## Co<sub>6</sub>Zr<sub>12</sub>Sb (space group Im-3)
r²SCAN results
site moments (Zr): 0.05 μB